DFT results

Crystal & Symmetry & Method & Lightness (L*) & a* & CIELAB b* (+ yellow, − blue) & Colour coordinate C* (CIELAB) \\
\hline
Pd2CuBi & P4/mmm & r²SCAN & 83 & 0.00 & 4 & 4 \\
SnNi4As3 & Imm2 & r²SCAN & 79 & 0.00 & 15 & 15 \\
YbCuW2O8 & P2/c & r²SCAN & 54 & -2 & -2 & 3 \\
GaPtTb & Pnma & r²SCAN & 75 & 4 & 7 & 8 \\
NbRh6Zn5 & Cmmm & r²SCAN & 78 & 0.00 & -3 & 3 \\
Cu5Pt2Pd & I4/mmm & r²SCAN & 84 & 0.00 & 7 & 7 \\
SnAl3Zn4La2 & P-4m2 & r²SCAN & 81 & 2 & 0.00 & 2 \\
Zr2Ni2Ga & P4/mbm & r²SCAN & 78 & -2 & 0.00 & 2 \\
Au6Mg8Sc & R-3 & r²SCAN & 83 & -3 & -3 & 4 \\
AgPdMgBa & R3m & r²SCAN & 80 & 4 & 8 & 9 \\
Zr2CoGa8 & P4/mmm & r²SCAN & 79 & 0.00 & 3 & 3 \\
PbZr3O & Cmcm & r²SCAN & 76 & -1 & 4 & 4 \\